tetragonal ThHfTe2F4 (space group P4mm) was studied in r2SCAN+D4, where its magnetization M equals 0.00 μ_B/atom. Within r2SCAN meta-GGA, YMn2PdO6 (space group Cmmm) is found to have a magnetization M of 0.70 μ_B/atom. B1 PbS was studied in r2SCAN+rVV10, where its magnetization M equals 0.00 μ_B/atom. Within r2SCAN+rVV10, monoclinic Li13(PNO3)(PO4)3 (space group Pm) is found to have a magnetization M of 0.00 μ_B/atom.